First-principles data

r2SCAN+SOC gives stannite Cu2ZnGeTe4 (remark: doubtful: it includes the strain energy of another functional's geometry) an energy of formation of -0.22 eV per atom. SevenNet-0+D3(BJ) (machine-learned potential) predicts that a two-dimensional structure of Tl2O2ClBr (No. 25) (1 layer) has an energy of formation of -0.73 eV per atom. r2SCAN+rVV10 gives Cs4Y3USe8 (R-3m) an energy of formation of -1.93 eV per atom. r2SCAN+rVV10 predicts that Ba2MnScSe5 (No. 36) has an energy of formation of -1.82 eV per atom. r²SCAN predicts that BaMgPdSn2 (No. 129) has an energy of formation of -0.68 eV per atom. r²SCAN gives Sr2Pd6Bi (No. 12) an energy of formation of -0.51 eV per atom. HSE06 gives CoF2 (P42/mnm) an energy of formation of -2.52 eV per atom. Measurements on CoF2 (P42/mnm) find a formation enthalpy of -692 kJ/mol (single crystal, 298 K). r²SCAN predicts that NiMoF6 (R-3) has an energy of formation of -2.54 eV per atom.